DFT results

Formula & Space group & Method & Remark & Result \\
\hline
tetragonal Hf$_2$ZrPd$_4$Sb$_4$ & I$\bar{4}$2m & HSE06 + SOC & - & intrinsic Seebeck coefficient at 600 K 28 μV K⁻¹; intrinsic Seebeck coefficient at 900 K 6 μV K⁻¹ \\
cubic Li$_2$MgPb & Fm$\bar{3}$m & r²SCAN + SOC & The undoped crystal's own electrons and holes change the coefficient by 10 μV/K or more up to 10²¹ per cm³ at 300 K, up to 10²¹ at 600 K and up to 10²¹ at 900 K, and the second set's often at heavier doping and lower temperature too. Those values hang on the overlap, and on giving electrons and holes the same relaxation time. r2SCAN can close a real gap. HSE06 gives these bands no gap & intrinsic Seebeck coefficient at 300 K 2 μV K⁻¹; intrinsic Seebeck coefficient at 600 K 3 μV K⁻¹; intrinsic Seebeck coefficient at 900 K 4 μV K⁻¹ \\
rhombohedral ordered Ca$_2$Ge$_{0.5}$Si$_{0.5}$ & R$\bar{3}$m & r²SCAN + SOC & The undoped crystal's own electrons and holes change the coefficient by 10 μV/K or more up to 10¹⁹ per cm³ at 600 K and up to 10²⁰ at 900 K, and the second set's often at heavier doping and lower temperature too. Those values, of which some even have their sign reversed, hang on the gap, and on giving electrons and holes the same relaxation time. r2SCAN usually makes a gap too narrow & intrinsic Seebeck coefficient at 600 K -500 μV K⁻¹; intrinsic Seebeck coefficient at 900 K -351 μV K⁻¹ \\
Ag2HgGeTe2Se2 & Fmm2 & r²SCAN + SOC & The undoped crystal's own electrons and holes change the coefficient by 10 μV/K or more up to 10¹⁹ per cm³ at 300 K, up to 10²⁰ at 600 K and up to 10²⁰ at 900 K, and the second set's often at heavier doping and lower temperature too. Those values, of which some even have their sign reversed, hang on the overlap, and on giving electrons and holes the same relaxation time. r2SCAN can close a real gap. HSE06 gives these bands a gap of 0.20 eV & intrinsic Seebeck coefficient at 300 K -41 μV K⁻¹; intrinsic Seebeck coefficient at 600 K -44 μV K⁻¹; intrinsic Seebeck coefficient at 900 K -49 μV K⁻¹ \\